Simulation summary

Li2HfZrRh2Ge2 in P-4m2 by r2SCAN shifted to the HSE06 gap -> n(0) 3.92, ε_inf 15.4, index of refraction n for 589 nm light 4.75, long-wavelength birefringence 0.002, 589 nm birefringence 0.001, direct absorption onset at α = 1 μm⁻¹ 2.46 eV
orthorhombic MnCr₂TeO₈ in Cmmm by r2SCAN+U shifted to the HSE06 gap -> n(0) 2.34, ε_inf 5.48, index of refraction n for 589 nm light 2.55, long-wavelength birefringence 0.171, 589 nm birefringence 0.206, direct absorption onset at α = 1 μm⁻¹ 2.12 eV
CsPuGeS3 in P21/m by r2SCAN+rVV10 shifted to the HSE06 gap -> n(0) 2.45, ε_inf 5.98, index of refraction n for 589 nm light 2.65, long-wavelength birefringence 0.487, 589 nm birefringence 0.768, direct absorption onset at α = 1 μm⁻¹ 1.61 eV
trigonal CaMgVF₆ in P3̄1c by r2SCAN+U shifted to the HSE06 gap -> n(0) 1.45, ε_inf 2.10, index of refraction n for 589 nm light 1.46, long-wavelength birefringence 0.008, 589 nm birefringence 0.008, V-number 85
BaPb2(BO3)2 in P-3 by r2SCAN+rVV10 shifted to the HSE06 gap -> n(0) 1.84, ε_inf 3.39, index of refraction n for 589 nm light 1.89, long-wavelength birefringence 0.056, 589 nm birefringence 0.064, V-number 25
triclinic C₂₁H₁₄O₂Se in P1 by r2SCAN+rVV10 shifted to the HSE06 gap -> n(0) 1.91, ε_inf 3.64, index of refraction n for 589 nm light 2.00, long-wavelength birefringence 0.332, 589 nm birefringence 0.428, V-number 11
hexagonal Ba₂Ag₂AsP in P6̄m2 by r2SCAN+rVV10 shifted to the HSE06 gap -> n(0) 3.30, ε_inf 10.9, index of refraction n for 589 nm light 4.21, long-wavelength birefringence 0.600, 589 nm birefringence 0.976, direct absorption onset at α = 1 μm⁻¹ 0.94 eV
monoclinic aluminum tantalate in C2/m by r2SCAN shifted to the HSE06 gap -> n(0) 1.89, ε_inf 3.58, index of refraction n for 589 nm light 1.92, long-wavelength birefringence 0.064, 589 nm birefringence 0.067, V-number 44
monoclinic calcium metaphosphate in Cc by r2SCAN shifted to the HSE06 gap -> n(0) 1.60, ε_inf 2.55, index of refraction n for 589 nm light 1.61, long-wavelength birefringence 0.005, 589 nm birefringence 0.006, V-number 81; vs expt.: CaP2O6 (tetragonal): refractive index = 1.588 (anisotropic crystal)
tetragonal FeRhNbO₆ in P4₂nm by r2SCAN+U shifted to the HSE06 gap -> n(0) 2.95, ε_inf 8.70, index of refraction n for 589 nm light 3.51, long-wavelength birefringence 0.028, 589 nm birefringence 0.197, direct absorption onset at α = 1 μm⁻¹ 1.55 eV
monoclinic K₂LiNpS₄ in P2/m by r2SCAN shifted to the HSE06 gap -> n(0) 2.34, ε_inf 5.46, index of refraction n for 589 nm light 3.34, long-wavelength birefringence 0.390, 589 nm birefringence 1.943, direct absorption onset at α = 1 μm⁻¹ 1.90 eV
hexagonal BaThN₂ in P6₃/mmc by r2SCAN shifted to the HSE06 gap -> n(0) 2.69, ε_inf 7.21, index of refraction n for 589 nm light 3.01, long-wavelength birefringence 0.011, 589 nm birefringence 0.356, direct absorption onset at α = 1 μm⁻¹ 1.54 eV
monoclinic LiMn(AsO₄)(CO₃) in P2₁ by r2SCAN+U shifted to the HSE06 gap -> n(0) 1.86, ε_inf 3.47, index of refraction n for 589 nm light 1.94, long-wavelength birefringence 0.193, 589 nm birefringence 0.243, V-number 13
tetragonal CaMn₂P₂ in I4/mmm by r2SCAN shifted to the HSE06 gap -> n(0) 3.74, ε_inf 14.0, index of refraction n for 589 nm light 3.92, long-wavelength birefringence 0.155, 589 nm birefringence 0.160, direct absorption onset at α = 1 μm⁻¹ 1.23 eV
monoclinic NaLa₂WO₆ in P2₁/c by r2SCAN+U shifted to the HSE06 gap -> n(0) 2.17, ε_inf 4.71, index of refraction n for 589 nm light 2.24, long-wavelength birefringence 0.072, 589 nm birefringence 0.129, direct absorption onset at α = 1 μm⁻¹ 1.82 eV
cubic rubidium magnesium fluoride by r2SCAN shifted to the HSE06 gap -> n(0) 1.45, ε_inf 2.11, index of refraction n for 589 nm light 1.46, V-number 120, direct absorption onset at α = 1 μm⁻¹ 9.74 eV, computed absorption threshold measured from the band-gap energy 0.13 eV